Computed values

cubic TiAl12 in Im-3 | SevenNet-0 (machine-learned potential) | volume of the conventional unit cell (26 atoms): 434.7 Å³ | volume per atom: 16.72 Å³
zircon-type ZrSiO4 | SevenNet-l3i5 (machine-learned potential) | volume of the conventional unit cell (24 atoms): 271.7 Å³ | volume per atom: 11.32 Å³
tetragonal BaCa2LaAu in P4/mmm | MACE-MPA-0 (machine-learned potential) | volume of the conventional unit cell (5 atoms): 206.5 Å³
triclinic TiVO4(OH) in P-1 | r2SCAN+U+rVV10 | volume of the conventional unit cell: 298.9 Å³ | number of formula units Z: 4
orthorhombic SrZnO2 in Pnma | r²SCAN | volume of the conventional unit cell (Z = 4): 220.2 Å³ | volume per atom: 13.76 Å³
cubic HfRuRhGa in F-43m | MS0 | volume of the conventional unit cell: 238.7 Å³ | number of formula units Z: 4 | volume per atom: 14.92 Å³
rhombohedral La2CuZn in R3m | vdW-DF | volume of the conventional unit cell (hexagonal axes, Z = 3): 330.5 Å³ | volume per atom: 27.54 Å³
tetragonal CsGe in I41/acd | HSEsol | volume of the conventional unit cell (64 atoms): 2382 Å³ | volume per atom: 37.22 Å³
cubic IrRhCdAl in F-43m | OFR2 | volume of the conventional unit cell: 236.6 Å³ | number of atoms in the cell: 16
trigonal Ta4CN in P-3m1 | r²SCAN | volume of the conventional unit cell: 81.48 Å³ | number of formula units Z: 1
RbBaSrO6Br in R3m | PBEsol | volume of the conventional unit cell (hexagonal axes, 30 atoms): 506.3 Å³
FePTe in P21/c | r²SCAN | volume of the conventional unit cell (12 atoms): 199.0 Å³ | volume per atom: 16.58 Å³
trigonal BeZn5S4Te2 in P3m1 | PBEsol | volume of the conventional unit cell: 252.3 Å³ | number of atoms in the cell: 12
Li2AlCoO4 in P2/m | PET-OMat-S (machine-learned potential) | volume of the conventional unit cell (Z = 1): 65.55 Å³ | volume per atom: 8.194 Å³
trigonal Na2Ca11Mg21Ga2O36 in P3m1 | PBE0 | volume of the conventional unit cell: 771.8 Å³ | number of formula units Z: 1
tetragonal BaTiO3 in P4mm | r2SCAN+rVV10 | volume of the conventional unit cell (Z = 1): 63.98 Å³ | volume per atom: 12.80 Å³